We ran r2SCAN+U on Mn2Si2O7 [Cmcm] and found that its valence-band separation Ev1 − Ev2 within the VBM spin channel is 0.00 eV.
We ran r2SCAN meta-GGA on La3CmO4Cl4 [Pmm2] and found that its valence-band separation Ev1 − Ev2 within the VBM spin channel is 0.00 eV.
We ran r2SCAN meta-GGA on KGdMo2O8 [P-1] and found that its valence-band separation Ev1 − Ev2 within the VBM spin channel is 0.00 eV.
When Ag2P2O7 [C2/m] is calculated with r2SCAN meta-GGA, the valence-band separation Ev1 − Ev2 within the VBM spin channel is 0.01 eV.
When SrCoP2O7 [P2_1/c] is calculated with r2SCAN+U, the valence-band separation Ev1 − Ev2 within the VBM spin channel is 0.00 eV.
When Bi2RuO6 [C2/m] is calculated with r2SCAN meta-GGA, the valence-band separation Ev1 − Ev2 within the VBM spin channel is 0.09 eV.
When BaCuO2 [Cmcm] is calculated with r2SCAN meta-GGA, the valence-band separation Ev1 − Ev2 within the VBM spin channel is 0.11 eV.
We ran r2SCAN+U on Nd2NiO4 [P42/ncm] and found that its valence-band separation Ev1 − Ev2 within the VBM spin channel is 0.00 eV.
When Fr4CdNi3F12 [R-3m] is calculated with r2SCAN+U, the valence-band separation Ev1 − Ev2 within the VBM spin channel is 0.00 eV.
When LaBi3Fe4O12 [Pm] is calculated with r2SCAN+U, the valence-band separation Ev1 − Ev2 within the VBM spin channel is 0.14 eV.
When CoIn2O4 [Fd-3m] is calculated with r2SCAN+U, the valence-band separation Ev1 − Ev2 within the VBM spin channel is 0.00 eV.
We ran r2SCAN+rVV10 on Cs3Tm3NpS8 [R-3m] and found that its valence-band separation Ev1 − Ev2 within the VBM spin channel is 0.02 eV.
When Li3VF6 [C2/c] is calculated with r2SCAN+U, the valence-band separation Ev1 − Ev2 within the VBM spin channel is 0.00 eV.
We ran r2SCAN meta-GGA on Pt3IrO8 [P6_3mc] and found that its valence-band separation Ev1 − Ev2 within the VBM spin channel is 0.07 eV.
We ran r2SCAN meta-GGA on LiFeN [Pnma] and found that its valence-band separation Ev1 − Ev2 within the VBM spin channel is 0.00 eV.
When Na3Mn2TaS6 [C2/m] is calculated with r2SCAN meta-GGA, the valence-band separation Ev1 − Ev2 within the VBM spin channel is 0.26 eV.
We ran r2SCAN+U on LiAgCo2F8 [Cmmm] and found that its valence-band separation Ev1 − Ev2 within the VBM spin channel is 0.19 eV.
We ran r2SCAN+rVV10 on RbAgBiBr6 [C2] and found that its valence-band separation Ev1 − Ev2 within the VBM spin channel is 0.17 eV.
When EuBi2O4Cl [P4/mmm] is calculated with r2SCAN meta-GGA, the valence-band separation Ev1 − Ev2 within the VBM spin channel is 0.00 eV.
We ran r2SCAN meta-GGA on RbCuPdF5 [Pnma] and found that its valence-band separation Ev1 − Ev2 within the VBM spin channel is 0.00 eV.
We ran r2SCAN+rVV10 on TlPuSe2 [P63/mmc] and found that its valence-band separation Ev1 − Ev2 within the VBM spin channel is 0.53 eV.
We ran r2SCAN meta-GGA on MgVO(AsO4) [P212121] and found that its valence-band separation Ev1 − Ev2 within the VBM spin channel is 0.00 eV.
We ran r2SCAN meta-GGA on K3CuMg2Cl9 [C2/m] and found that its valence-band separation Ev1 − Ev2 within the VBM spin channel is 0.34 eV.
We ran r2SCAN+U+rVV10 on CsCd2MnBr8 [P-1] and found that its valence-band separation Ev1 − Ev2 within the VBM spin channel is 0.02 eV.